DFT results

Within r2SCAN, Pt2NiIn (I4/mmm) is found to have a site-projected magnetic moment of Pt of 0.10 μ_B and a site-projected magnetic moment of Ni of 0.84 μ_B.

Within r²SCAN+U, Mg2MoO6Ta (R3) is found to have a highest phonon frequency ω_max of 793 cm-1, a zone-center wavenumber νLO of the highest longitudinal mode of 788 cm-1, a DOS-weighted average phonon frequency ωav of 376 cm-1, a Debye temperature from the first moment of the phonon density of states of 721 K, a max. phononic bandgap width of 98 cm-1 and a zero-point energy of 69.9 meV per atom.

Within r²SCAN with HSE06 band edges, an ErSi contact on CdSe (000-1) (remark: this method failed a lab check: a barrier's change between two contacts on one III–V crystal; this method failed a lab check: a barrier's change between two nitrides or other such compounds on Si or Ge; 4f levels left out) is found to have a Schottky barrier to the conduction band of 0.06 eV and a Schottky barrier to the valence band of 1.36 eV.

Within r²SCAN-L, NiV2 (Fmmm) ((010) plane strained biaxially by +1%) is found to have a calculated Eg of 0.00 eV.

A complex of B incorporated on the Ga sublattice and S incorporated on the As sublattice in gallium arsenide was studied in r2SCAN, where its trap level Et − Ev (0/+1) equals 0.88 eV.

Within MACE-MPA-0 (a learned potential that was trained on PBE), at its own relaxed structure and not DFT's, rutile ZnF2 (P42/mnm) is found to have a ΔHf of -2.29 eV/atom. In the lab, it shows a formation enthalpy of -764.4 kJ/mol (298 K, fluorine bomb calorimetry).

Ba2In6NiRh (R-3m) was studied in r2SCAN, where its worst-axis ρ0λ equals 47.8 ×10⁻¹⁶ Ω m².

Zr2O (P312) was studied in r2SCAN, where its zirconium 4d density of states at the Fermi energy per eV per zirconium atom equals 0.51 and its oxygen 2p density of states at the Fermi energy per eV per oxygen atom equals 0.045.